r2SCAN run on Sr2Ir3PdSi4 in P-4m2 finished: D(EF) = 0.59 per eV per atom
r2SCAN+rVV10 run on Ba3Ni2Sb4 in C2/m finished: D(EF) = 0.50 per eV per atom
r2SCAN run on PdPtAl2 in Fm-3m finished: D(EF) = 0.30 per eV per atom
r2SCAN run on GdRuC2 in Cmcm finished: D(EF) = 0.47 per eV per atom
r2SCAN run on MoPd6Cu in P4/mmm finished: D(EF) = 0.64 per eV per atom
r2SCAN run on HfTiZnC in R3m finished: D(EF) = 0.50 per eV per atom
r2SCAN run on Pd4AuSn in C2/m finished: D(EF) = 0.38 per eV per atom
r2SCAN run on ScTi2Se4 in C2/m finished: D(EF) = 0.31 per eV per atom